r²SCAN+rVV10 predicts that Bi2I5Cl (Cm, No. 8) has a conventional cell volume of 669.6 Å³ and a number of formula units Z of 2.
PBE+D3(BJ) predicts that MgZn2HgSe4 (Pmm2) has a conventional cell volume of 199.3 Å³, a number of formula units Z of 1 and a volume per atom of 24.92 Å³.
PBE+D3(BJ) gives PbPtS4 (P-3m1) a conventional cell volume (Z = 1) of 120.9 Å³.
HSE06 predicts that CuPd (P3m1, No. 156) has a conventional cell volume of 54.55 Å³ and a number of formula units Z of 2.